DFT results

formula, symmetry, theory, ħω_max [meV]
ThPtIn, No. 189, PBEsol+SOC, 23
Pd2CuZn3, P4/mmm, r2SCAN meta-GGA, 28
C15 YIr2, -, r2SCAN meta-GGA, 27
Bi2InTe4, R-3m, PBEsol+SOC, 16
Zr2SbP, No. 194, PBEsol+SOC, 48
hexagonal Laves phase MgIr2, -, PBEsol+SOC, 34
L12 LaPb3, No. 221, r2SCAN meta-GGA, 14
Lu3NiGa5, No. 189, r2SCAN meta-GGA, 28
shandite-type Rh3Tl2S2, -, PBEsol+SOC, 50
Sc2O, I41/amd, r2SCAN meta-GGA, 54
YMgCu4, F-43m, r2SCAN meta-GGA, 32
Y5P4S, No. 87, r2SCAN meta-GGA, 40
TiTaB2, Amm2, PBEsol+SOC, 90
shandite-type Ni3In2S2, -, r2SCAN meta-GGA, 50
Er4Sb3, No. 220, r2SCAN meta-GGA, 20